formula, symmetry, case, method, remark, top optical phonon [cm⁻¹]
PbGeSn₂S₃Se, "Pm, No. 6", -, SOGGA, "doubtful: differences from other cells or methods may come from unequal k-meshes, smearings or other settings; without LO-TO splitting", 232
LaIn2BiTe4, P2/m, +1.2% biaxial strain in the (001) plane, BEEF-vdW, "doubtful: the pseudopotential, basis or grid may have caused an error; without LO-TO splitting", 131
Ag12Ga3Sn, P4/mmm, -, PBEsol, without LO-TO splitting, 167
Pt₃SeS₃Te₂, "P3m1, No. 156", -, r2SCAN+D3(BJ), without LO-TO splitting, 312